## powellite (calcium molybdenum oxide)
HSE06 hybrid DFT results
unit cell volume: 314.4 Å³
number of formula units Z: 4

## Pb2STe (space group P4/mmm)
SCAN results
conventional cell volume: 122.3 Å³
number of formula units Z: 1

## Sc2AsPO6 (space group R3m)
DFT (PBEsol) results
unit cell volume (hexagonal axes, 30 atoms): 426.1 Å³
volume per atom: 14.20 Å³

## AlCrO2Cl2 (space group Pmm2)
r²SCAN+D3(BJ) results
unit cell volume (Z = 1): 91.85 Å³
volume per atom: 15.31 Å³

## Cu3Hg2I7 (space group C2221)
r²SCAN+rVV10 results
cell volume (48 atoms): 1590 Å³

## B27 titanium monosilicide
DFT-LDA results
unit-cell volume: 113.2 Å³
number of atoms in the cell: 8
volume per atom: 14.15 Å³

## Lu(IO3)(OH)2 (space group P1)
r²SCAN+rVV10 results
cell volume V: 105.5 Å³
number of formula units Z: 1

## KAs4O6I (space group P6/mmm)
r2SCAN meta-GGA results
cell volume V (12 atoms): 225.0 Å³

## FePtNi (space group I4mm)
DFT-LDA results
conventional cell volume: 72.45 Å³
number of atoms in the cell: 6
volume per atom: 12.07 Å³

## Zr3Ta3Si2Ge (space group P-62m)
r²SCAN+SOC results
unit cell volume: 163.0 Å³
number of atoms in the cell: 9
volume per atom: 18.11 Å³

## Ra2Sn (space group Fm-3m)
DFT (PBEsol) results
unit cell volume (Z = 4): 609.4 Å³
volume per atom: 50.78 Å³

## TiTaZnC (space group R3m)
r2SCAN meta-GGA results
unit cell volume (hexagonal axes, 12 atoms): 168.0 Å³

## Ba4ZnSn2WO12 (space group P4/mmm)
r2SCAN meta-GGA results
cell volume V: 278.0 Å³
number of atoms in the cell: 20
volume per atom: 13.90 Å³

## La2Mn2Si2N (space group C2/m)
r2SCAN meta-GGA results
conventional cell volume (Z = 2): 262.8 Å³

## SrSn2Se4 (space group Fdd2)
rVV10 results
unit cell volume: 6924 Å³
number of formula units Z: 32
volume per atom: 30.91 Å³

## InGa2Al3As6 (space group Pm)
DFT-LDA results
conventional cell volume: 279.2 Å³
number of formula units Z: 1
volume per atom: 23.27 Å³